Within DFT (r2SCAN), 2H-SiC (space group P63mc) (+2.4% shear strain between [11-20] and [1-100]) is found to have a wavenumber of the lowest-lying optical phonon at the Brillouin zone centre (negative if imaginary) of 269.6 1/cm. Within hybrid DFT (HSE06), Pt3Mg (space group Cmmm) is found to have a wavenumber of the lowest-lying optical phonon at the Brillouin zone centre (negative if imaginary) of 79.93 1/cm.